r²SCAN shifted to the HSE06 gap gives Rb1 Sn1 [I4$_1$/acd] a static refractive index n(0) of 3.09, an ε$_{inf}$ of 9.55, a refractive index n (λ = 589 nm) of 4.26, a long-wavelength refractive-index anisotropy of 0.010, a birefringence Δn at 589 nm of 0.045 and a direct absorption onset at α = 1 μm⁻¹ of 1.49 eV.